DFT results

## Ir3Rh5 (P4/mmm, No. 123)
r2SCAN-L results
unit cell volume: 113.8 Å³
number of formula units Z: 1

## Cd3Zn5Te8 (R3m, No. 160)
bond-order (force field) results
unit cell volume (hexagonal axes, 48 atoms): 1427 Å³